## LiSbF6 (R-3)
DFT (PBEsol) results
cell volume V (hexagonal axes): 367.5 Å³
number of atoms in the cell: 24
volume per atom: 15.31 Å³

## NbSi6TaW (#42)
MACE-MPA-0 (machine-learned potential) results
cell volume V (36 atoms): 508.0 Å³
volume per atom: 14.11 Å³

## BiGaO6Te (#163)
r2SCAN meta-GGA results
cell volume V (18 atoms): 231.3 Å³

## scandium tantalate (ScTaO4) (#30)
DFT (PBEsol) results
cell volume V: 138.5 Å³
number of atoms in the cell: 12
volume per atom: 11.54 Å³